HSE06 gives Ga₄As₃N (P4̄3m, #215) (remark: doubtful: it includes the strain energy of another functional's geometry) an energy of mixing from GaAs and GaN in the F-43m structure of 224.7 meV/atom.